formula	symmetry	case	functional	remark	log10 of the Na tracer diffusion coefficient (or its upper bound) at 600 K with 2% Na vacancies, from MD with a universal interatomic potential [cm²/s]	log₁₀ Na-ion conductivity (or upper bound) at 600 K with 2% Na vacancies from MD with a universal interatomic potential [S/cm]
NaBaBO3	C2/m	element: Na, temperature: 600, vacancies: 2	PET-MAD, by classical dynamics	an upper limit	-7.45	-2.89